Simulation summary

When cubic MnSi4 (space group Im-3m) (in the unit cell of MnGe4) is calculated with MACE-MPA-0 (machine-learned potential), the lowest ω_opt(Γ) (< 0 if imaginary) is -202.9 1/cm.
When orthorhombic Al3NP2 (space group C222) is calculated with r2SCAN, the lowest ω_opt(Γ) (< 0 if imaginary) is 150.7 1/cm, the isotropic average of the lattice thermal conductivity tensor at 300 K is 42.47 W/(m K) and the average κL at 300 K (isotopically pure) is 42.47 W/(m K).
We ran r2SCAN on hexagonal ScRh6Sn4 (space group P-6m2) and found that its reflection dip wavelength λ_dip is 500 nm and its reflectivity at the dip is 46 %.
When tetragonal La5InS8 (space group I-4) is calculated with r2SCAN, the bulk/shear modulus ratio is 2.26, the longitudinal sound velocity is 4.52 km s⁻¹, the transverse acoustic velocity is 2.38 km s⁻¹, the Debye velocity is 2.66 km s⁻¹, the Debye temperature θD is 273 K and the κL,min is 0.61 W/(m K).